First-principles data

Crystal & Space group & Theory & Result \\
\hline
CuNiPtS$_{4}$ & #74 & r²SCAN & total magnetic moment per formula unit 1.00 μB \\
Ti2MnB2 & P4/mbm & r²SCAN & magnetic moment per formula unit 0.00 μB \\
C14 CrBe$_{2}$ & - & r²SCAN & net moment per formula unit 0.00 μB \\
hexagonal gallium(II) telluride & #194 & rev-vdW-DF2 & magnetic moment per formula unit 0.00 μB \\